GaO [Imm2, No. 44] by HSE06 => calculated smallest direct band-gap energy Eg,dir 2.84 eV
C10H14B2Cl4N2O4Pt [P-1, No. 2] by HSE06 => calculated smallest direct band-gap energy Eg,dir 3.57 eV, calculated band gap including spin-orbit coupling 3.27 eV, calculated direct band gap with SOC 3.27 eV
NaH3Se2O6 [P2_1/c, No. 14] by B3LYP => calculated smallest direct band-gap energy Eg,dir 6.30 eV [lab value: optical gap = 4.95 eV (α, single crystal, 293 K, optical absorption edge)]
La2SF4 [P4_2/mnm, No. 136] by HSE06 => calculated smallest direct band-gap energy Eg,dir 5.17 eV, calculated band gap including spin-orbit coupling 5.17 eV